[rev-vdW-DF2] Ca3Cu2O4Cl2 (I4/mmm, No. 139): unit cell volume = 314.5 Å³, number of atoms in the cell = 22
[r2SCAN meta-GGA] Pd8Te (I4/mmm, No. 139): unit cell volume = 280.3 Å³, number of atoms in the cell = 18
[r2SCAN+rVV10] LuAg3Br6 (P-31c, No. 163): unit cell volume (20 atoms) = 553.8 Å³
[r2SCAN meta-GGA] HfZr6Al (P4/mmm, No. 123): unit cell volume (Z = 1) = 176.8 Å³, volume per atom = 22.10 Å³
[r2SCAN meta-GGA] Sr2Al (C2/m): unit cell volume (Z = 4) = 507.2 Å³
[SevenNet-0+D3(BJ) (machine-learned potential)] NaBaTiBiO6 (F-43m, No. 216): unit cell volume (Z = 4) = 543.3 Å³
[DFT (PBE)] TiIrSi2 (P21/m, No. 11): unit cell volume (Z = 2) = 115.7 Å³, volume per atom = 14.47 Å³
[r2SCAN meta-GGA] LaNiBN (P4/nmm, No. 129): unit cell volume (Z = 2) = 103.7 Å³
[r2SCAN meta-GGA] Li2Al2SSe3 (C2, No. 5): unit cell volume = 356.8 Å³, number of formula units Z = 2
[PET-OMAD-S (machine-learned potential)] Sn5GeSi4C2 (Cm, No. 8): unit cell volume = 514.5 Å³, number of formula units Z = 2
[MACE-MPA-0 (machine-learned potential)] zircon-type GdCrO4: unit cell volume = 338.7 Å³, number of formula units Z = 4
[r2SCAN meta-GGA] AlInNb2O8 (Cm, No. 8): unit cell volume = 313.9 Å³, number of formula units Z = 2
[r2SCAN meta-GGA] AuScO (R-3m, No. 166): unit cell volume (hexagonal axes, 18 atoms) = 281.9 Å³
[DFT (PBEsol)] ZrTiCoSi2 (I-4m2, No. 119): unit cell volume = 149.6 Å³, number of atoms in the cell = 10
[SevenNet-l3i5+D3(BJ) (machine-learned potential)] Bi2Sb2Se3S3 (Cm, No. 8): unit cell volume (20 atoms) = 517.9 Å³, volume per atom = 25.90 Å³
[LAK] Sn3Si5 (P3m1): unit cell volume (8 atoms) = 207.9 Å³
[DFT (PBEsol)] GaAl2P2As (I-4m2): unit cell volume = 253.6 Å³, number of atoms in the cell = 12
[r2SCAN meta-GGA] Mg3Hg2SSe4 (R3m, No. 160): unit cell volume (hexagonal axes) = 804.9 Å³, number of formula units Z = 3
[BLYP+U] PtNi3Se6 (R3, No. 146): unit cell volume (hexagonal axes, Z = 3) = 584.4 Å³, volume per atom = 19.48 Å³
[DFT (PBEsol)] wurtzite CdS: unit cell volume = 99.35 Å³, number of atoms in the cell = 4, volume per atom = 24.84 Å³
[DFT-LDA] Ag2MgSnS3Se (Cm): unit cell volume (16 atoms) = 376.2 Å³, volume per atom = 23.51 Å³
[revTPSS] WMo2C3 (P-6m2, No. 187): unit cell volume = 61.80 Å³, number of atoms in the cell = 6
[DFT (PBEsol)] rock-salt CaO (Fm-3m, No. 225): unit cell volume (8 atoms) = 108.9 Å³
[HSEsol] Cs17Pr18AuS36 (P3m1, No. 156): unit cell volume = 2216 Å³, number of atoms in the cell = 72, volume per atom = 30.78 Å³
[DFT (PBE)] Ni2CoSn (F-43m) (remark: not the ground state): unit cell volume (Z = 4) = 209.5 Å³
[DFT (PBEsol)] PbZn2S3 (P3m1): unit cell volume (Z = 1) = 139.1 Å³, volume per atom = 23.18 Å³
[OFR2] IrGa2 (Fm-3m, No. 225): unit cell volume (Z = 4) = 200.8 Å³
[r2SCAN meta-GGA] Ba6Zn2N (P21/c, No. 14): unit cell volume (18 atoms) = 728.5 Å³
[vdW-DF2] SnMgSe2 (Pmmn, No. 59): unit cell volume = 259.3 Å³, number of formula units Z = 2
[r2SCAN meta-GGA] Zr11Pt4Zn9 (Cmmm, No. 65): unit cell volume = 893.8 Å³, number of formula units Z = 2, volume per atom = 18.62 Å³
[DFT (PBEsol)] W2Ru5Ni (Amm2, No. 38): unit cell volume = 216.2 Å³, number of atoms in the cell = 16
[r2SCAN+U] Na8Ti5O14 (P-1, No. 2): unit cell volume = 630.7 Å³, number of atoms in the cell = 54, volume per atom = 11.68 Å³